Computed values

compound & theory & remark & Cahill-Pohl minimum thermal conductivity at 300 K [W/(m K)] & Cahill-Pohl minimum thermal conductivity at high temperature [W/(m K)] & longitudinal speed of sound [km/s] & transverse speed of sound [km/s] \\
\hline
amorphous 42.1In$_{2}$O$_{3}$–16.7Ga$_{2}$O$_{3}$–25.4ZnO–15.9SnO$_{2}$ (mol%) & r²SCAN+rVV10 & a learned potential made the glass & 0.94 & 1.1 & 5.11 & 2.59 \\
amorphous Ta50Bi30Ti12Nb8 oxide & r²SCAN+rVV10 & a learned potential made the glass & 0.65 & 0.69 & 3.50 & 1.91 \\
amorphous Si92Ca8 oxynitride with 28% N & r²SCAN+rVV10 & a learned potential made the glass & 1.2 & 1.4 & 6.79 & 4.01 \\
amorphous 90TiO$_{2}$–10GeO$_{2}$ (mol%) & r²SCAN+rVV10 & a learned potential made the glass & 1.2 & 1.4 & 6.26 & 3.39 \\
amorphous 67HfO$_{2}$–23.1ZrO$_{2}$–9.9La$_{2}$O$_{3}$ (mol%) & r²SCAN+rVV10 & a learned potential made the glass & 0.86 & 0.95 & 4.68 & 2.41 \\
amorphous Hf$_{0.54}$Al$_{0.46}$O$_{0.708}$N$_{0.708}$ & r²SCAN+rVV10 & a learned potential made the glass & 1.1 & 1.2 & 5.67 & 2.98 \\
amorphous Si$_{0.93}$Zr$_{0.07}$O$_{0.181}$N$_{1.213}$ & r²SCAN+rVV10 & a learned potential made the glass & 1.5 & 2.2 & 9.27 & 5.29 \\
amorphous 50ZrO$_{2}$–30TiO$_{2}$–20PbO (mol%) & r²SCAN+rVV10 & a learned potential made the glass & 0.89 & 0.98 & 4.90 & 2.56 \\
an amorphous solid of 38.7% Si3N4, 61.3% AlN by moles & r²SCAN+rVV10 & a learned potential made the glass & 1.6 & 2.4 & 9.80 & 5.68 \\
amorphous 82.4ZnO–7In$_{2}$O$_{3}$–10.7SiO$_{2}$ (mol%) & r²SCAN+rVV10 & a learned potential made the glass & 0.93 & 1.0 & 5.12 & 2.51 \\
amorphous Hf78Si22 oxide & r²SCAN+rVV10 & a learned potential made the glass & 0.88 & 0.97 & 4.53 & 2.47 \\
amorphous 35ZnO–30SiO$_{2}$–20WO$_{3}$–15SnO$_{2}$ (mol%) & r²SCAN+rVV10 & a learned potential made the glass & 0.77 & 0.83 & 4.10 & 2.28 \\
amorphous Si$_{0.77}$Ca$_{0.23}$O$_{1.332}$N$_{0.292}$ & r²SCAN+rVV10 & a learned potential made the glass & 1.1 & 1.3 & 6.34 & 3.63 \\
amorphous Si52B24P17Zn7 oxide & r²SCAN+rVV10 & a learned potential made the glass & 0.92 & 1.0 & 4.93 & 2.90 \\
a-Hf$_{0.67}$Y$_{0.33}$O$_{1.16}$N$_{0.45}$ & r²SCAN+rVV10 & a learned potential made the glass & 0.88 & 0.97 & 4.84 & 2.52 \\
amorphous Ge$_{43}$Si$_{21}$S$_{36}$ & r²SCAN+rVV10 & a learned potential made the glass; its conductivities tend to be high & 0.58 & 0.61 & 4.17 & 2.44 \\